crystal; space group; theory; unit-cell volume (hexagonal axes, Z = 3) [Å³]
rhombohedral Ta2BaAs2O11; R-3m; r2SCAN+D3(BJ); 738.5